DFT results

Within DFT-PBEsol, ZnAuCuSiSe4 [I-4] is found to have a unit cell volume (16 atoms) of 352.1 Å³.